Ga1 Hf1 Ta1 [Ima2] was studied in r²SCAN, where its single-crystal elastic constant C11 equals 308 GPa, its single-crystal elastic constant C12 equals 96.7 GPa, its single-crystal elastic constant C13 equals 98.1 GPa, its single-crystal elastic constant C22 equals 275 GPa, its single-crystal elastic constant C23 equals 110 GPa and its single-crystal elastic constant C33 equals 274 GPa.
LaBiSe [I4/mmm] was studied in r2SCAN+rVV10, where its formation energy equals -1.66 eV per atom.